DFT results

Task: estimate the r²SCAN+rVV10 result for ordered Rb0.5Na0.25Li0.25Sr0.125Ca0.875I3 (P1, no. 1) (remark: with most of the surface rearranged).
Answer: surface area fraction of the dominant form on the equilibrium crystal shape 57 %